DFT results

Formula; Symmetry; Theory; Unit cell volume (Z = 2) [Å³]
Ca2Pd2Cd intermetallic; No. 71; PBEsol; 220.6